Simulation summary

- VIr/Si(110): r2SCAN with HSE06 band edges (remark: this method failed its lab check) electron barrier height 0.67 eV, hole barrier height 0.45 eV
- Rh2FeSn (space group I4/mmm): r2SCAN meta-GGA B0 200 GPa
- Er4Na5Si4O16F (space group I-4, No. 82), at a temperature of 300 K: r2SCAN meta-GGA median mean free path of heat-carrying phonons 21 nm, median group speed of heat-conducting phonon modes 2.9 km s⁻¹, median relaxation time τ of the heat carriers 5.5 ps
- U2Tl2O7 (space group C2/m, No. 12): r2SCAN+SOC energy separation of the spin-split valence bands 0.00 meV, valence-band spin-splitting coefficient α 0.00 eV Å, spin-orbit-induced spin splitting in the conduction band 0.00 meV, k-linear conduction-band spin-splitting coefficient 0.00 eV Å